DFT results

r2SCAN with spin–orbit coupling run on Ta2MnFe3 (space group R-3m) finished: magnetization due to electron spin = 1.09 T
r2SCAN+rVV10 run on LaZrSe3 (space group Cmcm) finished: second-order elastic constant C44 = 23.7 GPa, second-order elastic constant C55 = 46.1 GPa, second-order elastic constant C66 = 59.3 GPa
r2SCAN run on tetragonal SnPt₂MgSr (space group I4̄m2) finished: worst-axis ρ0λ = 18.7 ×10⁻¹⁶ Ω m²
r2SCAN run on monoclinic SrIn₂P₄O₁₄ (space group C2/c) finished: energy above the convex hull = 0.0 meV/atom, cohesive energy = 5.33 eV/atom, volumetric mass density = 4.02 g/cc
r2SCAN run on rhombohedral Pt₂Pd₆NiCa₃ (space group R3̄m) finished: mean Bader atomic volume of calcium = 13.2 Å³, mean Bader atomic volume of nickel = 14.9 Å³, mean Bader atomic volume of palladium = 19.6 Å³, mean Bader atomic volume of platinum = 21.0 Å³
r2SCAN run on Zr4AsN3 (space group P63/mmc) finished: N 2p electron count per atom (filled states) = 4.1, centroid of the occupied N 2p PDOS (EF = 0) = -5.22 eV
r2SCAN run on SrCaRh2O6 (space group C2/m) finished: volumetric mass density = 6.155 g/cc, mean nearest-neighbour distance = 2.079 Å, cell length a = 9.974 Å, b = 3.144 Å, conventional-cell β = 90.14 degrees, mean Rh-site bond distance (CN = 6) = 2.013 Å
r2SCAN run on monoclinic PtCoLa₂O₆ (space group P2₁/c), (010) surface, d_slab = 8.7 Å finished: surface IP = 5.04 eV
HSE06 with spin–orbit coupling run on tetragonal TiCu₄Te₄ (space group I4̄2m) finished: a-axis electrical conductivity per relaxation time σ/τ of the undoped material at 900 K = 0.0011 ×10¹⁸ per Ω m s, c-axis electrical conductivity per relaxation time σ/τ of the undoped material at 900 K = 0.0010 ×10¹⁸ per Ω m s
r2SCAN run on CrB-type ScSi, Cl in an interstitial position (Clᵢ) finished: Cl binding energy (one added atom) = -1.01 eV, partial atomic volume of a single added Cl atom = 21.1 Å³, Δμ_tot of the cell upon incorporation of a single Cl atom = 0.00 μB
PBEsol run on Rb2MgCdF6 (space group Fm-3m) finished: ΔEf = -2.86 eV/atom
r2SCAN run on hexagonal Zn₂FeZr₆ (space group P6̄2m) finished: PDOS(EF) of zirconium 4d orbitals per eV per atom of Zr = 1.15, PDOS(EF) of iron 3d orbitals per eV per atom of Fe = 0.81, PDOS(EF) of zinc 3d orbitals per eV per atom of Zn = 0.027